| compound | symmetry | functional | result |
|---|---|---|---|
| tetragonal K2NiPdF6 | P4/nbm, tetragonal | r2SCAN+U | volume of the conventional unit cell 559.2 Å³; number of atoms in the cell 40; volume per atom 13.98 Å³ |
| MgSnO3 | Pnma | r2SCAN+rVV10 | volume of the conventional unit cell 217.8 Å³; number of formula units Z 4 |
| InAl3Sb4 | P-43m | r2SCAN+rVV10 | volume of the conventional unit cell (8 atoms) 243.5 Å³ |
| B2 TiRu | Pm-3m, cubic | PBEsol | volume of the conventional unit cell (2 atoms) 28.27 Å³; volume per atom 14.13 Å³ |
| cubic K2PbBrF6 | Fm-3m, cubic | LDA | volume of the conventional unit cell (Z = 4) 803.2 Å³ |
| Nb4Rh5Zn | P4/mmm | r2SCAN | volume of the conventional unit cell (10 atoms) 151.9 Å³; volume per atom 15.19 Å³ |
| tetragonal YbCu2Ge2 | I4/mmm, tetragonal | r2SCAN | volume of the conventional unit cell (Z = 2) 167.5 Å³ |
| cubic yttrium hexaboride (YB6) | Pm-3m, cubic | PBEsol | volume of the conventional unit cell (Z = 1) 67.70 Å³ |
| tetragonal Ga4PBi2Sb | P-42m, tetragonal | PBEsol | volume of the conventional unit cell 221.0 Å³; number of formula units Z 1 |
| tetragonal ZrVSb | I4/mmm, tetragonal | r2SCAN+D3(BJ)-ATM | volume of the conventional unit cell (12 atoms) 231.3 Å³; volume per atom 19.28 Å³ |
| monoclinic MgNiAs2O7 | P2_1/c, monoclinic | r2SCAN+U | volume of the conventional unit cell (Z = 4) 530.2 Å³ |
| tetragonal LiZr4TiGe4 | P4/m, tetragonal | HISS+SOC | volume of the conventional unit cell 181.1 Å³; number of atoms in the cell 10; volume per atom 18.11 Å³ |